Formula; Space group; Functional; Remark; E_form [eV atom⁻¹]; measured
monoclinic InAlS2; C2/m; HSE; doubtful: it includes the strain energy of another functional's geometry; -0.90; -
K2AgCuF6; Fm-3m; r²SCAN; -; -2.24; -
orthorhombic Pt2Cu5Ga; Pbam; r²SCAN; -; -0.28; -
tetragonal MgTaPt2; P4/mmm; WC; doubtful: it includes the strain energy of another functional's geometry; -0.75; -
orthorhombic Ba4ZnIr2O10; Cmc2_1; r²SCAN; -; -2.04; -
TiNb2Ir9; P-3m1; GGA-PBEsol; -; -0.68; -
trigonal MoSi2C3; P3m1; GGA-PBEsol; -; 0.11; -
monoclinic PbCdSn4S6; P2/m; optPBE-vdW; -; -0.59; -
cubic NbMn4Zn; F-43m; r²SCAN; -; 0.07; -
rhombohedral Y8As4P3S; R-3m; r²SCAN; -; -1.93; -
cubic IrPb2; Fm-3m; r²SCAN; -; 0.07; -
monoclinic Pb2Mn2S3Te; Pm; HSE; not the ground state; -0.71; -
monoclinic ScInSb2; Pc; r²SCAN+rVV10; -; -0.60; -
tetragonal thallium selenoiodide; P4/mnc; r²SCAN+D4; -; -0.69; formation enthalpy -609.7 kJ/mol (298 K, EMF)
triclinic GaSO3Cl2F; P-1; r²SCAN+rVV10; -; -1.54; -
orthorhombic calcium orthostannate; Pbam; vdW-DF-cx; -; -2.82; -
trigonal Ta3MoGe2C2; P3m1; HSE; -; -0.47; -
Ti4Zn2N; Fd-3m; r²SCAN; -; -0.71; -
Cs2CuCl; Cmcm; SCAN+rVV10; doubtful: it includes the strain energy of another functional's geometry; -0.95; -
orthorhombic YTiB4; Immm; SevenNet-0 (machine-learned potential); -; -0.74; -
monoclinic Ca8Mg5Fe2Si16O48; C2; r²SCAN+U; -; -3.16; -
monoclinic Ni3Al4O9; C2/m; r²SCAN; -; -2.47; -
cubic HfZr3P4; Pm-3m; r²SCAN-L; -; -1.40; -
trigonal KInThBr6; P-31c; r²SCAN+rVV10; -; -1.67; -
trigonal W4Mo3Te6S8; P-3; r²SCAN+rVV10; -; -0.64; -
tetragonal lanthanum copper oxyselenide; P4/nmm; HSE; -; -2.20; -
rhombohedral Tl6TeO12; R-3; r²SCAN; -; -0.89; -
trigonal Nb2VSe4Te2; P3m1; optPBE-vdW; doubtful: it includes the strain energy of another functional's geometry; -0.65; -
CoCrO4; Cmcm; r²SCAN+U; -; -1.59; -
orthorhombic Ru3Al2Si; Cmmm; r²SCAN; -; -0.76; -
orthorhombic Cs2HfO3; Cmcm; r²SCAN; -; -2.70; -
Ta2Cr3C2; I4/mmm; r²SCAN; -; -0.33; -